We ran PBEsol on Ti2HfN2 (No. 12) and found that its density of states N(E) averaged over approximately EF ± 0.4 eV is 0.385 states/eV per atom.
When holes in the valence band of InScSr2S5 (No. 36) is calculated with r2SCAN+SOC, the highest power factor normalised by the relaxation time at 300 K with a Seebeck coefficient of magnitude no less than 100 microvolts per K is 4.7 ×10¹⁰ W/(m K² s).